Bi4Al3I13 (Cm); r2SCAN+D4; unit cell volume: 1779 Å³; number of formula units Z: 2; volume per atom: 44.48 Å³
Fe₂PdSi (F4̄3m, cubic); r2SCAN; unit cell volume: 200.8 Å³; number of formula units Z: 4
Al5P2As2Sb (R3m); GFN1-xTB (tight binding); unit cell volume (hexagonal axes): 664.3 Å³; number of formula units Z: 3
Cu3AgPO2 (P1); r2SCAN+rVV10; unit cell volume (77 atoms): 1000 Å³; volume per atom: 12.99 Å³
CaMg₁₅Ge₈Si₈N₃₂ (P1, triclinic); r2SCANh; unit cell volume: 714.9 Å³; number of formula units Z: 1
PbSi₄C₅ (I4̄, tetragonal); GFN1-xTB (tight binding); unit cell volume (Z = 2): 243.0 Å³; volume per atom: 12.15 Å³
B2 FeRh (Pm3̄m, cubic); r2SCAN; unit cell volume: 26.80 Å³; number of formula units Z: 1; volume per atom: 13.40 Å³
RbFe₂AuI₈ (C2/m, monoclinic); r2SCAN+U+rVV10; unit cell volume (24 atoms): 973.2 Å³
RbNiF₆ (R3̄m, rhombohedral); LDA; unit cell volume (hexagonal axes): 301.8 Å³; number of atoms in the cell: 24; volume per atom: 12.58 Å³
Ba₂HgS₃ (Pnma, orthorhombic); r2SCAN+rVV10; unit cell volume: 674.1 Å³; number of formula units Z: 4
HgS (I4/mmm); rev-vdW-DF2; unit cell volume (4 atoms): 84.74 Å³; volume per atom: 21.19 Å³
BaPtZnGa (R3m, rhombohedral); PET-MAD-S 1.6 (machine-learned potential); unit cell volume (hexagonal axes): 293.7 Å³; number of atoms in the cell: 12; volume per atom: 24.48 Å³
Ca₃SrNb₂O₉ (P3̄m1, trigonal); MACE-MPA-0 (machine-learned potential); unit cell volume (15 atoms): 236.4 Å³
PdZn₅ (Amm2, orthorhombic); PET-OMat-S (machine-learned potential); unit cell volume: 177.3 Å³; number of atoms in the cell: 12; volume per atom: 14.78 Å³
CdZn5 (Cmmm); r2SCAN; unit cell volume: 188.6 Å³; number of atoms in the cell: 12
Mg₂Fe₂Se₅ (C2/m, monoclinic); r2SCAN; unit cell volume (Z = 4): 773.6 Å³; volume per atom: 21.49 Å³
TeO₃ (Fd3̄m, cubic); r2SCAN+rVV10; unit cell volume: 995.2 Å³; number of formula units Z: 16
Mo₂P₄O₁₅ (P2₁, monoclinic); r2SCAN+U; unit cell volume: 578.3 Å³; number of formula units Z: 2
Zr₅Pb₃ (P6₃/mcm, hexagonal); optB86b-vdW; unit cell volume (Z = 2): 372.8 Å³; volume per atom: 23.30 Å³
VMnP (Pnma, orthorhombic); r2SCAN; unit cell volume: 143.4 Å³; number of formula units Z: 4; volume per atom: 11.95 Å³
NiIrCu₆ (P4/mmm, tetragonal); PET-OMat-S (machine-learned potential); unit cell volume (8 atoms): 96.66 Å³; volume per atom: 12.08 Å³
LaLi₂InO₄ (P3̄m1, trigonal); SevenNet-0 (machine-learned potential); unit cell volume: 128.2 Å³; number of formula units Z: 1
GdCo₂B₆ (Immm, orthorhombic); r2SCAN; unit cell volume: 159.1 Å³; number of atoms in the cell: 18
CsPrCdTe₃ (Cmcm, orthorhombic); r2SCAN+rVV10; unit cell volume: 929.5 Å³; number of atoms in the cell: 24
AuAsCO (P2₁/m, monoclinic); LDA; unit cell volume (8 atoms): 155.1 Å³; volume per atom: 19.39 Å³
Sr2InAu3Sn4 (P-4m2); optPBE-vdW; unit cell volume (Z = 1): 269.2 Å³
Mo₃Ag (Immm, orthorhombic); MACE-MPA-0 (machine-learned potential); unit cell volume: 130.0 Å³; number of atoms in the cell: 8
Al₄As₃P (P4̄3m, cubic); r2SCAN; unit cell volume: 178.7 Å³; number of atoms in the cell: 8
Pb₂SeS (P4/mmm, tetragonal); LDA; unit cell volume: 104.8 Å³; number of formula units Z: 1
In₂PAs (P3m1, trigonal); revTPSS; unit cell volume: 108.8 Å³; number of formula units Z: 1
CoPdZrSi₂ (F222, orthorhombic); MS-B86bl; unit cell volume (20 atoms): 289.6 Å³; volume per atom: 14.48 Å³
zabuyelite (Li₂CO₃) (C2/c, monoclinic); r2SCAN; unit cell volume (Z = 4): 231.1 Å³